B5 N3 P2 (R3m); PBEsol; unit cell volume (hexagonal axes, Z = 3): 240.6 Å³
yttrium nickel silicide (Y2NiSi) (Amm2); r²SCAN; unit cell volume: 171.0 Å³; number of atoms in the cell: 8; volume per atom: 21.38 Å³
Sr3Ca3Ag4Zn2 (C2/m); HSE12; unit cell volume: 686.8 Å³; number of atoms in the cell: 24
lithium indium nickel fluoride (Li2InNiF8) (Cmmm); PET-OMat-S (machine-learned potential); unit cell volume (24 atoms): 280.9 Å³
intermetallic Zr2Ti2CoPt (C2/m); PBEsol; unit cell volume: 198.2 Å³; number of atoms in the cell: 12
Mo1 S4 Se2 Te2 W3 (P3m1); r²SCAN+rVV10; unit cell volume: 245.0 Å³; number of formula units Z: 1
Ba1 Co1 O6 Pb1 U1 (P4/nmm); PBEsol+U; unit cell volume: 296.7 Å³; number of formula units Z: 2
NbZnI4 (C2/m); BEEF-vdW; unit cell volume: 429.3 Å³; number of formula units Z: 2; volume per atom: 35.78 Å³
ThCr2Si2-type BaRh2As2 (I4/mmm); PBEsol; unit cell volume: 206.7 Å³; number of formula units Z: 2
intermetallic Er5Fe2Pb (I4/mcm); PBE; unit cell volume: 794.2 Å³; number of formula units Z: 4; volume per atom: 24.82 Å³
o-Ni4B3; PBEsol; unit cell volume: 228.4 Å³; number of formula units Z: 4
intermetallic CuNi3Al6 (Amm2); HSE06; unit cell volume: 256.5 Å³; number of atoms in the cell: 20; volume per atom: 12.82 Å³
KCo2As2 (I4/mmm); PBEsol; unit cell volume: 186.8 Å³; number of atoms in the cell: 10
intermetallic Ba3Pb5 (Cmcm); r²SCAN; unit cell volume: 1196 Å³; number of formula units Z: 4; volume per atom: 37.37 Å³
NbIr5Al4 (P4/mmm); r²SCAN; unit cell volume (Z = 1): 138.9 Å³; volume per atom: 13.89 Å³
HfZr7 (P-6m2); r²SCAN; unit cell volume: 186.7 Å³; number of formula units Z: 1
cadmium zinc oxide (CdZn4O5) (Cmc21); r²SCAN; unit cell volume: 502.4 Å³; number of formula units Z: 4
thallium titanium sulfide (TlTiS2) (R-3m); r²SCAN; unit cell volume (hexagonal axes, Z = 3): 258.1 Å³
intermetallic BaCa2LaAg4 (R-3m); r²SCAN; unit cell volume (hexagonal axes): 676.8 Å³; number of formula units Z: 3
MoSi2-type OsAl2; PBE; unit cell volume: 84.54 Å³; number of atoms in the cell: 6; volume per atom: 14.09 Å³
beryllium selenide (BeSe) (P42/mnm); PBEsol; unit cell volume (Z = 4): 142.4 Å³; volume per atom: 17.80 Å³
51R-SiC (R3m); non-SCC DFTB (tight binding); unit cell volume (hexagonal axes): 1075 Å³; number of formula units Z: 51
Co5Cu3 (P-6m2); EAM (force field); unit cell volume: 91.50 Å³; number of formula units Z: 1; volume per atom: 11.44 Å³
intermetallic Rh2CuAl (P4/mmm); PET-OMat-S (machine-learned potential); unit cell volume (Z = 1): 52.99 Å³; volume per atom: 13.25 Å³